Ba2Pt6GaSn (C2/m, monoclinic)
functional: r2SCAN
N(E_F) with SOC: 0.36 per eV per atom

TiCo2Pt (P4/mmm)
functional: r2SCAN
N(E_F) with SOC: 0.55 per eV per atom
binding energy per atom relative to free atoms (SOC included): 5.25 eV per atom

La2YIr2 (P4/mbm, tetragonal)
functional: r2SCAN
N(E_F) with SOC: 0.66 per eV per atom
binding energy per atom relative to free atoms (SOC included): 5.57 eV per atom

TlCrBr3 (Pm-3m, cubic)
functional: r2SCAN+U+rVV10
N(E_F) with SOC: 0.16 per eV per atom

Sr2Au3As (Fmmm)
functional: r2SCAN
N(E_F) with SOC: 0.33 per eV per atom

IrPtSi2 (Pmc21, orthorhombic)
functional: r2SCAN
N(E_F) with SOC: 0.13 per eV per atom
binding energy per atom relative to free atoms (SOC included): 5.96 eV per atom

Sc3PtAu2In3 (P-62m, hexagonal)
functional: r2SCAN
N(E_F) with SOC: 0.36 per eV per atom

Eu2Co(SO4)2(TeO3)2 (P-1)
functional: r2SCAN+U
N(E_F) with SOC: 0.34 per eV per atom